Calculated properties

Within r²SCAN, LiNi2TeO6 (space group Pc) is found to have a heat of formation of -1.32 eV/atom.
Within PBEsol, Na2HgO2 (space group I4/mmm) (at 5 GPa) is found to have a volume strain εV of -8.564 %.
LuAu2 (space group I4/mmm) was studied in PBEsol, where its ΘD (elastic) equals 217.1 K.
Within r²SCAN, V3B2P2 (space group P63/mmc) (spin-unpolarized) is found to have an atomic volume of 10.7 Å³ per atom.
Cu2NiSnS4 (space group C2) (double counting: fixed, kelvin: 600) was studied in PBEsol+DMFT at 600 K with a fixed double counting, where its share of the density of states projected onto magnetic ions at the poorer gap edge in dynamical mean-field theory (0 if there is no gap or a wide band sets it) equals 0.0 %.
RbGeI3 (space group R3c) was studied in r²SCAN, where its calculated band gap Eg equals 1.52 eV.
RuOsAl4 (space group Cmmm) was studied in PBEsol, where its theoretical density equals 8.046 g cm⁻³, its average nearest-neighbor distance equals 2.593 Å, its average distance from Os to its 14 nearest neighbors equals 2.784 Å and its average distance from Ru to its 14 nearest neighbors equals 2.785 Å.
ScIn2GaN4 (space group R-3m) was studied in PBEsol, where its lowest optical-branch frequency at the BZ center (negative for an imaginary mode) equals 88.93 cm^-1, its κl,avg (300 K) equals 3.357 W/m-K, its κL perpendicular to c at room temperature equals 3.708 W/m-K, its κph ∥ c at room temperature equals 2.653 W/m-K and its average lattice thermal conductivity of the isotopically pure crystal at room temperature equals 3.359 W/m-K.